DFT results

Task: estimate the r2SCAN result for Ca6ZrS8 [Fm-3m] (at 300 K).
Answer: lattice thermal conductivity 5.9 W/(m K), lattice thermal conductivity κl in the absence of isotopic disorder 6.0 W/(m K), polycrystalline lattice thermal conductivity (100 nm grain size) 3.9 W/(m K), lattice heat diffusivity 3.7 mm²/s, isochoric heat capacity Cv 1.58 MJ/(m³ K) and heat-capacity-weighted anharmonic phonon linewidth as a percentage of frequency 0.99

Q: What does r2SCAN give for beta-copper tetraborate (T = 600 K)?
A: The lattice thermal conductivity is 13 W/(m K), the lattice thermal conductivity κl in the absence of isotopic disorder is 13 W/(m K), the polycrystalline lattice thermal conductivity (100 nm grain size) is 9.0 W/(m K), the lattice heat diffusivity is 2.9 mm²/s, the isochoric heat capacity Cv is 4.44 MJ/(m³ K) and the heat-capacity-weighted anharmonic phonon linewidth as a percentage of frequency is 1.3.

Q: What does r2SCAN+rVV10 give for hexagonal Hg₃AsSe₄I [P6₃mc, hexagonal] (T = 300 K)?
A: The lattice thermal conductivity is 0.43 W/(m K), the lattice thermal conductivity κl in the absence of isotopic disorder is 0.43 W/(m K), the polycrystalline lattice thermal conductivity (100 nm grain size) is 0.34 W/(m K), the lattice heat diffusivity is 0.31 mm²/s, the isochoric heat capacity Cv is 1.39 MJ/(m³ K) and the heat-capacity-weighted anharmonic phonon linewidth as a percentage of frequency is 7.6.

Task: estimate the r2SCAN result for Ba7Sn(BO3)6 [R-3] (at 600 K).
Answer: lattice thermal conductivity 0.84 W/(m K), lattice thermal conductivity κl in the absence of isotopic disorder 0.84 W/(m K), polycrystalline lattice thermal conductivity (100 nm grain size) 0.79 W/(m K), lattice heat diffusivity 0.34 mm²/s, isochoric heat capacity Cv 2.43 MJ/(m³ K) and heat-capacity-weighted anharmonic phonon linewidth as a percentage of frequency 7.1

Q: What does r2SCAN give for orthorhombic Nb₅B₆ [Cmmm, orthorhombic] (T = 600 K) (remark: metallic, and in good metals electrons carry most of the heat; by r2SCAN, their part is 59 W/(m K) at 300 K; the lattice part leaves out scattering by electrons, so may be too high)?
A: The phononic part of the thermal conductivity for heat flow along the crystallographic a axis is 47 W/(m K), the lattice thermal conductivity κl in the b direction is 27 W/(m K) and the lattice thermal conductivity along the c axis is 48 W/(m K).

Task: estimate the r2SCAN result for tetragonal Ba₂ZrTiN₄ [P4mm, tetragonal] (T = 300 K).
Answer: phononic part of the thermal conductivity for heat flow along the crystallographic a axis 6.7 W/(m K), lattice thermal conductivity κl in the b direction 6.7 W/(m K) and lattice thermal conductivity along the c axis 4.6 W/(m K)

Task: estimate the r2SCAN result for orthorhombic Lu₃RuO₇ [Amm2, orthorhombic] (T = 300 K).
Answer: lattice thermal conductivity 3.1 W/(m K), lattice thermal conductivity κl in the absence of isotopic disorder 3.1 W/(m K), polycrystalline lattice thermal conductivity (100 nm grain size) 2.3 W/(m K), lattice heat diffusivity 1.2 mm²/s, isochoric heat capacity Cv 2.67 MJ/(m³ K) and heat-capacity-weighted anharmonic phonon linewidth as a percentage of frequency 3.3

Q: What does r2SCAN give for α-zirconium monosilicide [Pnma, orthorhombic] (T = 600 K) (remark: metallic, and in good metals electrons carry most of the heat; by r2SCAN, their part is 37 W/(m K) at 300 K; the lattice part leaves out scattering by electrons, so may be too high)?
A: The lattice thermal conductivity is 14 W/(m K), the lattice thermal conductivity κl in the absence of isotopic disorder is 15 W/(m K), the polycrystalline lattice thermal conductivity (100 nm grain size) is 8.8 W/(m K), the lattice heat diffusivity is 6.3 mm²/s, the isochoric heat capacity Cv is 2.27 MJ/(m³ K) and the heat-capacity-weighted anharmonic phonon linewidth as a percentage of frequency is 0.84.

Task: estimate the r2SCAN result for ErVO4 [I41/amd] (at 600 K).
Answer: lattice thermal conductivity 4.0 W/(m K), lattice thermal conductivity κl in the absence of isotopic disorder 4.0 W/(m K), polycrystalline lattice thermal conductivity (100 nm grain size) 3.2 W/(m K), lattice heat diffusivity 1.4 mm²/s, isochoric heat capacity Cv 2.90 MJ/(m³ K) and heat-capacity-weighted anharmonic phonon linewidth as a percentage of frequency 4.5

Task: estimate the r2SCAN result for clathrate-I silicon (T = 600 K).
Answer: lattice thermal conductivity 27 W/(m K), lattice thermal conductivity κl in the absence of isotopic disorder 27 W/(m K), polycrystalline lattice thermal conductivity (100 nm grain size) 7.6 W/(m K), lattice heat diffusivity 16 mm²/s, isochoric heat capacity Cv 1.70 MJ/(m³ K) and heat-capacity-weighted anharmonic phonon linewidth as a percentage of frequency 0.70

Q: What does r2SCAN+U give for orthorhombic MnOF [Imma, orthorhombic] (T = 600 K)?
A: The phononic part of the thermal conductivity for heat flow along the crystallographic a axis is 8.5 W/(m K), the lattice thermal conductivity κl in the b direction is 2.3 W/(m K) and the lattice thermal conductivity along the c axis is 3.6 W/(m K).

Q: What does r2SCAN give for L12 Ni3Sn [Pm-3m] (at 600 K) (remark: metallic, and in good metals electrons carry most of the heat; by r2SCAN, their part is 20 W/(m K) at 300 K; the lattice part leaves out scattering by electrons, so may be too high)?
A: The lattice thermal conductivity is 5.1 W/(m K), the lattice thermal conductivity κl in the absence of isotopic disorder is 5.2 W/(m K), the polycrystalline lattice thermal conductivity (100 nm grain size) is 4.3 W/(m K), the lattice heat diffusivity is 1.6 mm²/s, the isochoric heat capacity Cv is 3.25 MJ/(m³ K) and the heat-capacity-weighted anharmonic phonon linewidth as a percentage of frequency is 2.6.